{"formula": "Y2Pd2Sn", "sg": "Immm", "xc": "r2SCAN", "orbital-resolved DOS at E_F for Y 4d (eV⁻¹ per Y atom)": 0.50, "orbital-resolved DOS at E_F for Pd 4d (eV⁻¹ per Pd atom)": 0.10, "orbital-resolved DOS at E_F for Sn 5s (eV⁻¹ per Sn atom)": 0.017, "orbital-resolved DOS at E_F for Sn 5p (eV⁻¹ per Sn atom)": 0.27}
{"formula": "orthorhombic BaRh₅P₃", "sg": "#63", "xc": "r2SCAN", "orbital-resolved DOS at E_F for Ba 5d (eV⁻¹ per Ba atom)": 0.14, "orbital-resolved DOS at E_F for Rh 4d (eV⁻¹ per Rh atom)": 0.43, "orbital-resolved DOS at E_F for P 3p (eV⁻¹ per P atom)": 0.19}
{"formula": "rhombohedral BaNiIrZn", "sg": "#160", "xc": "r2SCAN", "orbital-resolved DOS at E_F for Ba 5d (eV⁻¹ per Ba atom)": 0.32, "orbital-resolved DOS at E_F for Ni 3d (eV⁻¹ per Ni atom)": 0.87, "orbital-resolved DOS at E_F for Ir 5d (eV⁻¹ per Ir atom)": 0.68, "orbital-resolved DOS at E_F for Zn 3d (eV⁻¹ per Zn atom)": 0.020}
{"formula": "orthorhombic AuSn₃As₂", "sg": "#71", "xc": "r2SCAN", "orbital-resolved DOS at E_F for Au 5d (eV⁻¹ per Au atom)": 0.075, "orbital-resolved DOS at E_F for Sn 5s (eV⁻¹ per Sn atom)": 0.11, "orbital-resolved DOS at E_F for Sn 5p (eV⁻¹ per Sn atom)": 0.34, "orbital-resolved DOS at E_F for As 4s (eV⁻¹ per As atom)": 0.035, "orbital-resolved DOS at E_F for As 4p (eV⁻¹ per As atom)": 0.45}
{"formula": "orthorhombic Y₃ScCu₂", "sg": "#26", "xc": "r2SCAN", "orbital-resolved DOS at E_F for Y 4d (eV⁻¹ per Y atom)": 0.75, "orbital-resolved DOS at E_F for Sc 3d (eV⁻¹ per Sc atom)": 1.04, "orbital-resolved DOS at E_F for Cu 3d (eV⁻¹ per Cu atom)": 0.069}
{"formula": "tetragonal Mg₄Pt₁₅In", "sg": "#123", "xc": "r2SCAN", "orbital-resolved DOS at E_F for Pt 5d (eV⁻¹ per Pt atom)": 0.91, "orbital-resolved DOS at E_F for In 5s (eV⁻¹ per In atom)": 0.17, "orbital-resolved DOS at E_F for In 5p (eV⁻¹ per In atom)": 0.14}
{"formula": "tetragonal Ag₃Au₄In", "sg": "#139", "xc": "r2SCAN", "orbital-resolved DOS at E_F for Ag 4d (eV⁻¹ per Ag atom)": 0.039, "orbital-resolved DOS at E_F for Au 5d (eV⁻¹ per Au atom)": 0.078, "orbital-resolved DOS at E_F for In 5s (eV⁻¹ per In atom)": 0.14, "orbital-resolved DOS at E_F for In 5p (eV⁻¹ per In atom)": 0.37}
{"formula": "trigonal ordered Hf₀.₇₅Ti₀.₂₅As", "sg": "#156", "xc": "r2SCAN", "orbital-resolved DOS at E_F for Hf 5d (eV⁻¹ per Hf atom)": 0.48, "orbital-resolved DOS at E_F for Ti 3d (eV⁻¹ per Ti atom)": 0.99, "orbital-resolved DOS at E_F for As 4s (eV⁻¹ per As atom)": 0.004, "orbital-resolved DOS at E_F for As 4p (eV⁻¹ per As atom)": 0.047}
{"formula": "V₂ZnC MAX phase", "xc": "r2SCAN", "orbital-resolved DOS at E_F for V 3d (eV⁻¹ per V atom)": 0.75, "orbital-resolved DOS at E_F for Zn 3d (eV⁻¹ per Zn atom)": 0.013, "orbital-resolved DOS at E_F for C 2p (eV⁻¹ per C atom)": 0.024}
{"formula": "Mg5Rh2ZnIn2", "sg": "P4/mbm", "xc": "r2SCAN", "orbital-resolved DOS at E_F for Rh 4d (eV⁻¹ per Rh atom)": 0.54, "orbital-resolved DOS at E_F for Zn 3d (eV⁻¹ per Zn atom)": 0.005, "orbital-resolved DOS at E_F for In 5s (eV⁻¹ per In atom)": 0.087, "orbital-resolved DOS at E_F for In 5p (eV⁻¹ per In atom)": 0.60}
{"formula": "tetragonal MgWPd₆", "sg": "#123", "xc": "r2SCAN", "orbital-resolved DOS at E_F for W 5d (eV⁻¹ per W atom)": 1.25, "orbital-resolved DOS at E_F for Pd 4d (eV⁻¹ per Pd atom)": 0.13}
{"formula": "orthorhombic Y₂NiSn₆", "sg": "#65", "xc": "r2SCAN", "orbital-resolved DOS at E_F for Y 4d (eV⁻¹ per Y atom)": 0.48, "orbital-resolved DOS at E_F for Ni 3d (eV⁻¹ per Ni atom)": 0.27, "orbital-resolved DOS at E_F for Sn 5s (eV⁻¹ per Sn atom)": 0.029, "orbital-resolved DOS at E_F for Sn 5p (eV⁻¹ per Sn atom)": 0.23}